1. CrB-type ScSi in No. 63: r²SCAN molar heat capacity at constant volume at 50 K 4.4 J/(mol K), molar heat capacity at constant volume at 100 K 19.6 J/(mol K), molar heat capacity at constant volume at 200 K 37.6 J/(mol K), molar heat capacity at constant volume at 298 K 43.6 J/(mol K), molar heat capacity at constant volume at 600 K 48.2 J/(mol K), molar heat capacity at constant volume at 1000 K 49.2 J/(mol K)
2. NiGeTe2 in P4/nmm: PBEsol+DMFT Sommerfeld parameter γ 5.616 mJ/(mol K²)
3. Sr4Mg6F19 in I23: r²SCAN ΔE_hull 93 meV atom⁻¹, crystal binding energy relative to isolated atoms 5.02 eV/atom, density of states at the Fermi energy 0.07 per eV per atom, unrenormalized Sommerfeld coefficient γ0 4.6 mJ/(mol K²), density 3.71 g/cm³
4. ScRhIr2B2 in Cmmm: r²SCAN ΔE_hull 63 meV atom⁻¹, crystal binding energy relative to isolated atoms 6.72 eV/atom, density of states at the Fermi energy 0.24 per eV per atom, unrenormalized Sommerfeld coefficient γ0 3.30 mJ/(mol K²), density 12.03 g/cm³, E_form (SOC) -0.689 eV/atom